{"formula": "CaSb2S3O", "sg": "Cm", "xc": "GGA-PBEsol", "calculated electronic band gap [eV]": 1.48}
{"formula": "scandium tin sulfide (Sc5SnS4)", "sg": "I4/m", "xc": "r2SCAN meta-GGA", "calculated electronic band gap [eV]": 0.00}
{"formula": "K2NbBr4Cl2", "sg": "C2/m", "xc": "HSE06 hybrid DFT", "calculated electronic band gap [eV]": 1.65}
{"formula": "FeAl2S4", "sg": "I-4", "xc": "r2SCAN meta-GGA", "calculated electronic band gap [eV]": 0.76}
{"formula": "Al4PAs3", "sg": "Pmm2", "case": "-4.5% uniaxial strain along [001]", "xc": "GW (G0W0 from r2SCAN)", "calculated electronic band gap [eV]": 1.86}
{"formula": "Sc2Se2S", "sg": "C2/m", "xc": "HSE06 hybrid DFT", "calculated electronic band gap [eV]": 1.53}
{"formula": "K2LaPuO4", "sg": "P2/m", "xc": "HSE06 hybrid DFT", "calculated electronic band gap [eV]": 2.64}
{"formula": "Ir7Ge3Si", "sg": "P-6m2", "xc": "r2SCAN meta-GGA", "calculated electronic band gap [eV]": 0.00}
{"formula": "olivine-type Mg2SiSe4", "xc": "HSE06 hybrid DFT", "calculated electronic band gap [eV]": 3.07}
{"formula": "Sr2Np2O7", "sg": "P21/m", "xc": "HSE06 hybrid DFT", "calculated electronic band gap [eV]": 2.97}
{"formula": "CGe8Si3", "sg": "P3m1", "xc": "HSE06 hybrid DFT", "calculated electronic band gap [eV]": 0.00}
{"formula": "GaAlNP", "sg": "P3m1", "case": "on the lattice of GaAlNAs", "xc": "r2SCAN meta-GGA", "calculated electronic band gap [eV]": 0.00}
{"formula": "Al2O3 (aluminium oxide)", "sg": "P63/mmc", "experimental value": "Al2O3 (α, R-3c): band gap = 8.8 eV (direct)", "xc": "PBEsol+D3", "calculated electronic band gap [eV]": 4.35}
{"formula": "Sc2GeTe", "sg": "I-42d", "xc": "GGA-PBEsol", "calculated electronic band gap [eV]": 0.40}
{"formula": "copper chromium hafnium sulfide (CuCrHfS4)", "sg": "Imma", "xc": "HSE06 hybrid DFT", "calculated electronic band gap [eV]": 1.11}
{"formula": "Mg2Sc2MoWO8", "sg": "C2/m", "case": "at 15 GPa", "xc": "HSE06 hybrid DFT", "remark": "not the ground state; doubtful", "calculated electronic band gap [eV]": 1.34}
{"formula": "K2Hf2O5", "sg": "C2/m", "xc": "HSE06 hybrid DFT", "calculated electronic band gap [eV]": 5.17}
{"formula": "Pr2O2(CO3)", "sg": "Cmcm", "xc": "r2SCAN meta-GGA", "remark": "4f levels left out", "calculated electronic band gap [eV]": 4.34}
{"formula": "plutonium tantalum oxide (PuTaO4)", "sg": "P2/c", "xc": "HSE06 hybrid DFT", "calculated electronic band gap [eV]": 3.11}
{"formula": "NiSeCl", "sg": "Pmmn", "xc": "HSE06 hybrid DFT", "calculated electronic band gap [eV]": 0.00}
{"formula": "VO2F (vanadium dioxyfluoride)", "sg": "Cc", "xc": "HSE06 hybrid DFT", "calculated electronic band gap [eV]": 3.31}
{"formula": "CaSrCrSnO6", "sg": "F-43m", "xc": "r2SCAN meta-GGA", "calculated electronic band gap [eV]": 0.00}
{"formula": "magnesium tin silicide (Mg14SnSi)", "sg": "P-6m2", "xc": "r2SCAN meta-GGA", "calculated electronic band gap [eV]": 0.00}
{"formula": "iron copper nickel germanide (Fe3CuNi2Ge2)", "sg": "Fmmm", "xc": "GGA-PBEsol", "calculated electronic band gap [eV]": 0.00}